1. HfHgS2 [R-3m, No. 166]: vdW-DF3-opt1 cell volume (hexagonal axes, Z = 3) 307.6 Å³
2. CrIr [Cmmm, No. 65]: DFT (r2SCAN) cell volume 107.5 Å³, number of formula units Z 4, volume per atom 13.44 Å³
3. In3GaSb2As2 [Amm2, No. 38]: hybrid DFT (HSE06) cell volume 508.4 Å³, number of atoms in the cell 16
4. fcc Cu: DFT (r2SCAN) cell volume (4 atoms) 45.76 Å³
5. Ba2YAgO4 [P4/mmm, No. 123]: WC cell volume 158.4 Å³, number of formula units Z 1
6. zinc-blende GaSb [F-43m, No. 216]: DFT (r2SCAN) cell volume 229.7 Å³, number of atoms in the cell 8
7. FePdS2 [P-6m2, No. 187]: DFT (r2SCAN) cell volume (Z = 1) 63.87 Å³, volume per atom 15.97 Å³
8. VW2N3 [R32, No. 155]: PET-OMat-S (machine-learned potential) cell volume (hexagonal axes, Z = 6) 353.5 Å³
9. PbGeO3 [R-3, No. 148]: HSE06+D3 cell volume (hexagonal axes) 439.5 Å³, number of formula units Z 6, volume per atom 14.65 Å³
10. Ca2MgZn3 [R-3m, No. 166]: DFT (r2SCAN) cell volume (hexagonal axes, 18 atoms) 386.3 Å³
11. CoRu3 [P6_3/mmc, No. 194]: DFT (r2SCAN) cell volume 102.2 Å³, number of atoms in the cell 8
12. FeNbTe3 [P2_1/m, No. 11]: PBE+D3(BJ) cell volume (Z = 2) 238.2 Å³
13. Cd5ZnSe4Te2 [P3m1, No. 156]: PET-OMat-S (machine-learned potential) cell volume 371.0 Å³, number of atoms in the cell 12
14. Ag2HgSiS2Se2 [Fmm2, No. 42]: hybrid DFT (HSE06) cell volume 778.0 Å³, number of atoms in the cell 32
15. Sr2PbTiO6 [P4mm, No. 99]: SevenNet-0 (machine-learned potential) (remark: doubtful: it relaxed to a cell whose proportions differ from the given one's by over 8%) cell volume 153.5 Å³, number of formula units Z 1
16. NaMoF6 [Fm-3m, No. 225]: DFT (PBEsol) cell volume (Z = 4) 586.3 Å³, volume per atom 18.32 Å³
17. SnCu [Cmcm]: vdW-DF-cx cell volume 143.9 Å³, number of atoms in the cell 8
18. HfCo4Ge3 [I4/mmm, No. 139]: HSEsol (remark: doubtful: it relaxed to a cell whose proportions differ from the given one's by over 8%) cell volume 200.7 Å³, number of atoms in the cell 16
19. TiZnGe [Cmcm]: DFT (r2SCAN) cell volume 188.9 Å³, number of atoms in the cell 12
20. delafossite LaCuO2 [R-3m]: DFT (LDA) cell volume (hexagonal axes) 206.6 Å³, number of atoms in the cell 12, volume per atom 17.21 Å³
21. ZnAl2Se4 [I-4]: r²SCANh cell volume 337.7 Å³, number of formula units Z 2
22. MgPd6Cu2 [P4_2/mnm, No. 136]: DFT (r2SCAN) cell volume 256.9 Å³, number of formula units Z 2
23. AuCd4 [I4/mmm, No. 139]: DFT (PBEsol) cell volume (10 atoms) 198.3 Å³
24. KMgBr3 [Pnma, No. 62]: r²SCAN+rVV10 cell volume 563.4 Å³, number of formula units Z 4